Computed values

rhombohedral Bi₂Te₃ (space group R-3m, No. 166); rev-vdW-DF2; cell volume V (hexagonal axes, Z = 3): 523.4 Å³